Simulation summary

## CaNbF<sub>6</sub> in R-3m, #166, temperature: 800
PET-OMat results
difference between the largest and the smallest expansion along the cell's axes, from 300 K to 800 K, in dynamics under a universal potential: 0.0 10⁻⁶/K